Calculated properties

According to r2SCAN+rVV10, Be$_2$NiCo in Fm$\bar{3}$m has a conventional cell volume of 135.7 Å³ and a number of atoms in the cell of 16. At the DFT (r2SCAN) level, NiCs$_2$SbAs in P2$_1$/m shows a unit cell volume of 352.2 Å³, a number of atoms in the cell of 10 and a volume per atom of 35.22 Å³. At the hybrid DFT (HSE06) level, NaLi$_3$S$_2$O$_8$ in P1 shows a volume of the unit cell of 173.9 Å³ and a number of formula units Z of 1. At the MACE-MPA-0 (machine-learned potential) level, RhSiS in P2$_1$/c shows a unit cell volume of 191.7 Å³ and a number of atoms in the cell of 12. According to DFT (r2SCAN), AlGaFe$_4$Ta$_2$ in R$\bar{3}$m has a cell volume V (hexagonal axes) of 301.7 Å³ and a number of formula units Z of 3. At the vdW-DF2 level, Ag$_2$CS$_3$ in P2$_1$/m shows a unit cell volume (Z = 2) of 280.6 Å³ and a volume per atom of 23.38 Å³. According to AM05, InSb in P$\bar{6}$m2 has a cell volume (Z = 1) of 51.89 Å³ and a volume per atom of 25.95 Å³. At the DFT (r2SCAN) level, ZnIrSr$_2$ in Amm2 shows a cell volume V (8 atoms) of 222.5 Å³. According to MACE-MPA-0+D3(BJ) (machine-learned potential), AgLi$_2$I$_3$ in Cmc2$_1$ has a unit-cell volume (24 atoms) of 777.2 Å³. According to SevenNet-0 (machine-learned potential), RbF in Fm$\bar{3}$m has a cell volume of 187.8 Å³, a number of atoms in the cell of 8 and a volume per atom of 23.48 Å³. At the r2SCAN+rVV10 level, NbAlCl$_8$ in Cmcm shows a unit cell volume of 1064 Å³, a number of atoms in the cell of 40 and a volume per atom of 26.60 Å³. At the hybrid DFT (HSE06) level, MoCu2Al in P4/mmm shows a unit cell volume (Z = 1) of 52.66 Å³. At the DFT-PBE level, Ga$_8$N$_5$P$_3$ in P3m1 shows a unit cell volume (Z = 1) of 238.0 Å³. At the r2SCAN+rVV10 level, BaBiBSe4 in P21/m shows a unit-cell volume (14 atoms) of 362.6 Å³. According to DFT (r2SCAN), SrBi2SiO6 in P21/c has a volume of the unit cell of 608.8 Å³ and a number of formula units Z of 4. At the r2SCAN+rVV10 level, Rb2Tl2Se3 in C2/m shows a volume of the conventional unit cell of 531.6 Å³ and a number of formula units Z of 2.